Simulation summary

Q: What does r2SCAN+rVV10 give for YPd5Ge [P4/mmm]?
A: The volume of the unit cell is 115.9 Å³ and the number of formula units Z is 1.

Task: estimate the r2SCAN result for ordered CdTe$_{0.25}$S$_{0.75}$ [R3m].
Answer: volume of the unit cell (hexagonal axes, 24 atoms) 663.1 Å³

Task: estimate the r2SCAN+rVV10 result for Au$_2$(O$_2$)F$_6$ [P$\bar{1}$].
Answer: volume of the unit cell (80 atoms) 1144 Å³

Q: What does r2SCAN give for TaMo$_6$ [I4/mmm]?
A: The volume of the unit cell is 223.2 Å³, the number of atoms in the cell is 14 and the volume per atom is 15.94 Å³.